First-principles data

Ga<sub>8</sub>NiSc<sub>2</sub> (No. 123) by DFT (r2SCAN) => magnetic moment 0.00 μB per formula unit
H-type lanthanum disilicate by hybrid DFT (HSE06) => total spin moment 0.00 μB/formula unit
Ru<sub>2</sub>Y<sub>2</sub>Ge (No. 71) by DFT (r2SCAN) => net moment per formula unit 0.00 μB
Ca<sub>3</sub>PN (No. 148) by optB88-vdW => net moment 0.00 μB per formula unit
In<sub>8</sub>AsP<sub>7</sub> (No. 216) by hybrid DFT (HSE06) => net magnetic moment 0.00 μB/formula unit
Zn<sub>10</sub>Mg<sub>5</sub>Cu<sub>2</sub>Te<sub>16</sub> (No. 121) by DFT (r2SCAN) => magnetic moment 0.00 μB/formula unit
beta-manganese sulfide (No. 216) by rev-vdW-DF2 (remark: in its own antiferromagnetic order) => total magnetic moment 0.00 μB per formula unit
Fe<sub>2</sub>TiO<sub>5</sub> (ferric titanate) (No. 63) by DFT (r2SCAN) => total magnetic moment per formula unit 0.00 μB
Pt2CuZn (I4/mmm) by DFT (r2SCAN) => total magnetic moment 0.00 μB/formula unit
CrFe<sub>2</sub>Br<sub>6</sub> (No. 58) by r2SCAN+U+rVV10 => total magnetic moment 0.00 μB/formula unit
Be<sub>2</sub>Fe<sub>3</sub>Ge (No. 191) by DFT (r2SCAN) (remark: the magnetic order is undecided) => total spin moment 5.6 μB per formula unit
elpasolite Rb2NaAlF6 (Fm-3m) by r2SCAN0 => net moment 0.00 μB per formula unit
Ga<sub>2</sub>FeSe<sub>4</sub> (No. 121) by DFT-LDA => magnetic moment 0.00 μB per formula unit
Ca<sub>3</sub>WO<sub>6</sub> (tricalcium tungstate) (No. 146) by r2SCAN+U => total magnetic moment 0.00 μB per formula unit
TaNb3Mn2 (Fmm2) by DFT (r2SCAN) (remark: another spin order may be lower) => net moment 2.86 μB/formula unit
Nb<sub>2</sub>Mn<sub>4</sub>O<sub>9</sub> (No. 165) by r2SCANh (remark: in its own antiferromagnetic order) => total spin moment per formula unit 0.00 μB